{"formula": "Ba5IrIn", "sg": "C2/c", "xc": "r2SCAN", "nearest neighbours (Ba–Ir) [Å]": 2.97, "nearest neighbours (Ba–In) [Å]": 3.60}
{"formula": "UPd2Ga", "sg": "Pnma", "xc": "r2SCAN", "nearest neighbours (Pd–Ga) [Å]": 2.55, "nearest neighbours (U–Ga) [Å]": 3.03}
{"formula": "La2Ag4ZnAl3", "sg": "P-4m2", "xc": "r2SCAN", "nearest neighbours (Ag–Al) [Å]": 2.55, "nearest neighbours (Ag–Zn) [Å]": 2.62, "nearest neighbours (La–Al) [Å]": 3.43}
{"formula": "BaNp6F25", "sg": "R-3m", "xc": "r²SCAN+U", "nearest neighbours (Np–F) [Å]": 2.26, "nearest neighbours (Ba–F) [Å]": 3.00}